Calculated properties

Task: estimate the DFT-r2SCAN result for Pt3Sr3Si (No. 12).
Answer: Sr 4d PDOS at EF (states/eV/Sr atom) 0.31, Pt 5d PDOS at EF (states/eV/Pt atom) 0.16 and Si 3p PDOS at EF (states/eV/Si atom) 0.44

Q: What does r2SCAN+SOC give for a ScGeTe(100) slab (No. 129) (17.2 Å thick layer)?
A: The density of electronic states g(E) within roughly 0.2 eV on either side of the Fermi level is 0.442 states/eV per atom.